Computed values

formula, symmetry, method, remark, result
Y5Pt2Au, I4/mcm, r²SCAN, -, E_above_hull 25 meV per atom; cohesive energy (E_coh) 5.39 eV/atom; density of states at the Fermi level 0.86 per eV per atom; γ_bare 16.16 mJ/(mol K²); mass per unit volume 8.63 g/cm³; heat of formation with spin-orbit effects included -0.971 eV/atom
Ti4ZnSi7, I-4m2, r²SCAN, -, E_above_hull 33 meV per atom; cohesive energy (E_coh) 4.92 eV/atom; density of states at the Fermi level 0.37 per eV per atom; γ_bare 10.6 mJ/(mol K²); mass per unit volume 4.38 g/cm³
Ni3Ga2, R-3m, r²SCAN, -, E_above_hull 78 meV per atom; cohesive energy (E_coh) 4.22 eV/atom; density of states at the Fermi level 0.36 per eV per atom; γ_bare 4.20 mJ/(mol K²); mass per unit volume 8.98 g/cm³
Y3Mg3PdSi2, P-62m, r²SCAN, -, E_above_hull 0.0 meV per atom; cohesive energy (E_coh) 4.16 eV/atom; density of states at the Fermi level 0.32 per eV per atom; γ_bare 6.75 mJ/(mol K²); mass per unit volume 4.31 g/cm³
Ca8RuAg2, Cm, r²SCAN, -, E_above_hull 92 meV per atom; cohesive energy (E_coh) 2.65 eV/atom; density of states at the Fermi level 0.64 per eV per atom; γ_bare 16.7 mJ/(mol K²); mass per unit volume 2.96 g/cm³
half-Heusler ErAuPb, -, r²SCAN, 4f levels left out, E_above_hull 0.0 meV per atom; density of states at the Fermi level 0.04 per eV per atom; γ_bare 0.27 mJ/(mol K²); mass per unit volume 12.4 g/cm³; heat of formation with spin-orbit effects included -0.807 eV/atom
FeNb2Se6, C2/m, r²SCAN+rVV10, -, E_above_hull 39 meV per atom; cohesive energy (E_coh) 4.60 eV/atom; density of states at the Fermi level 0.16 per eV per atom; γ_bare 3.42 mJ/(mol K²); mass per unit volume 6.01 g/cm³
Mg2FeRuAs2, C2/m, r²SCAN, -, E_above_hull 147 meV per atom; cohesive energy (E_coh) 3.72 eV/atom; density of states at the Fermi level 0.45 per eV per atom; γ_bare 6.36 mJ/(mol K²); mass per unit volume 5.92 g/cm³
U3NiRu2Al3, P-62m, r²SCAN, -, E_above_hull 47 meV per atom; cohesive energy (E_coh) 5.41 eV/atom; density of states at the Fermi level 0.41 per eV per atom; γ_bare 8.73 mJ/(mol K²); mass per unit volume 10.74 g/cm³; heat of formation with spin-orbit effects included -0.512 eV/atom
Bi2Ta3S6, P63/mcm, r²SCAN, -, E_above_hull 0.0 meV per atom; cohesive energy (E_coh) 5.22 eV/atom; density of states at the Fermi level 0.30 per eV per atom; γ_bare 7.8 mJ/(mol K²); mass per unit volume 7.68 g/cm³; heat of formation with spin-orbit effects included -1.026 eV/atom
Y3Pt2CuIn3, P-62m, r²SCAN, -, E_above_hull 0.0 meV per atom; cohesive energy (E_coh) 4.82 eV/atom; density of states at the Fermi level 0.57 per eV per atom; γ_bare 12.15 mJ/(mol K²); mass per unit volume 9.23 g/cm³; heat of formation with spin-orbit effects included -0.941 eV/atom
Hf2CuBi, P21/m, r²SCAN, -, E_above_hull 74 meV per atom; cohesive energy (E_coh) 4.87 eV/atom; density of states at the Fermi level 0.60 per eV per atom; γ_bare 5.64 mJ/(mol K²); mass per unit volume 12.64 g/cm³; heat of formation with spin-orbit effects included -0.126 eV/atom